Ba2CN2BrI in Cm / DFT-PBEsol / ε(0): 9.5
monoclinic lanthanum diarsenide (LaAs2) in P21/c, No. 14 / r²SCAN and r²SCAN+rVV10 / ε(0): 22.5
orthorhombic PtOF2 in Pca21, No. 29 / r²SCAN and r²SCAN+rVV10 / ε(0): 7.0
monoclinic Li3Au3H4F2 in Cm, No. 8 / DFT-r2SCAN / ε(0): 12.3
layered perovskite strontium pyroniobate in Cmc21, No. 36 / HSEsol / ε(0): 48.7; vs measured: static permittivity = 48 (at 10 kHz)
triclinic ordered In0.5Ga0.5Se in P-1, No. 2 / DFT-r2SCAN / ε(0): 24.9
orthorhombic Ta3O7F in Cmm2, No. 35 / r²SCANh / ε(0): 50.4
CuBS2 in I-42d, +0.75% biaxial strain in the (100) plane / DFT-r2SCAN / ε(0): 9.1